Calculated properties

B1 strontium selenide, Br(Se); a hydrogen-like model (on r²SCAN+rVV10's band mass) (remark: a hydrogen-like estimate); defect's deepest level by HSE06, from the nearer band edge: 0.05 eV; dopant donor level below the conduction-band bottom, by HSE06: 0.05 eV